DFT results

[HSE06] NbO2 in I41/amd: formation enthalpy = -2.55 eV atom⁻¹ [experiment: NbO2 (I41/a): formation enthalpy = -799.3 kJ/mol (298 K)]
[PET-OMat-S (machine-learned potential)] RbCsHgTe in F-43m: formation enthalpy = -0.77 eV atom⁻¹
[PBEsol] RbCuZrS3 in Cmcm: formation enthalpy = -1.33 eV atom⁻¹
[r2SCAN] K2BaCd2O4 in C2/m: formation enthalpy = -1.62 eV atom⁻¹
[HSE06] In3GaO6 in Ia-3: formation enthalpy = -1.67 eV atom⁻¹
[r2SCAN] Yb4As2O in I4/mmm: formation enthalpy = -1.89 eV atom⁻¹
[vdW-DF-cx] BaCaMg2In2 in P-3m1: formation enthalpy = -0.38 eV atom⁻¹
[MACE-MPA-0 (machine-learned potential)] Mg5Y3 in I4/mmm: formation enthalpy = -0.09 eV atom⁻¹
[r2SCAN] Pd6Al2P in P-62m: formation enthalpy = -0.73 eV atom⁻¹
[TM] Cu3BiTe4 in C2/m (remark: doubtful: it includes the strain energy of another functional's geometry): formation enthalpy = 0.04 eV atom⁻¹
[HSE06] CoNi2Ge in P4/mmm (remark: doubtful: it includes the strain energy of another functional's geometry): formation enthalpy = -0.16 eV atom⁻¹
[vdW-DF-C09] La2Pd in R-3m (remark: doubtful: it includes the strain energy of another functional's geometry): formation enthalpy = -0.36 eV atom⁻¹
[r2SCAN] YbRhIn4 in Pmma: formation enthalpy = -0.53 eV atom⁻¹
[HSE06] HgMn4Te4 in I4/mmm: formation enthalpy = -0.64 eV atom⁻¹
[PET-MAD-S 1.6+D3(BJ) (machine-learned potential)] FrK2AgAu2As2 in C2/m: formation enthalpy = -0.52 eV atom⁻¹
[r2SCAN+U] GaCrNbO6 in P42nm: formation enthalpy = -2.40 eV atom⁻¹
[r2SCAN] Li2DyYS4 in P2/m: formation enthalpy = -2.12 eV atom⁻¹
[revPBE+D3] sulvanite Cu3NbSe4 in P-43m: formation enthalpy = -0.33 eV atom⁻¹
[r2SCAN+SOC] Hf2InB2 in Cmmm: formation enthalpy = -0.67 eV atom⁻¹
[SCAN] TiNbCu in P4/nmm (remark: doubtful: it includes the strain energy of another functional's geometry): formation enthalpy = -0.10 eV atom⁻¹
[PBEsol] Ag3AsS4 in Pmn21: formation enthalpy = -0.09 eV atom⁻¹
[r2SCAN] CaAg3Al in P63/mmc: formation enthalpy = -0.17 eV atom⁻¹
[r2SCAN+rVV10] MgSn3As2Br2 in R-3m: formation enthalpy = -0.65 eV atom⁻¹
[mBEEF] LaInTe2 in R3m: formation enthalpy = -1.14 eV atom⁻¹
[r2SCAN] Sc5Mg4Hf in P4/mmm: formation enthalpy = -0.01 eV atom⁻¹
[r2SCAN] Mg2IrAg in P4/mmm: formation enthalpy = -0.31 eV atom⁻¹
[optB86b-vdW] In2Ga4AsP3Sb2 in C2 (remark: doubtful: it includes the strain energy of another functional's geometry): formation enthalpy = -0.18 eV atom⁻¹
[r2SCAN] VNiRh2 in R-3m: formation enthalpy = -0.34 eV atom⁻¹
[r2SCAN] ScZrZn3 in Cmcm: formation enthalpy = -0.34 eV atom⁻¹
[SCAN+rVV10] Sc2IrZn in Fm-3m: formation enthalpy = -0.86 eV atom⁻¹
[LDA] NbMoPtAl5 in Pmm2 (remark: doubtful: it includes the strain energy of another functional's geometry): formation enthalpy = -0.48 eV atom⁻¹
[HSE06] SrPtO3 in Cmcm: formation enthalpy = -1.55 eV atom⁻¹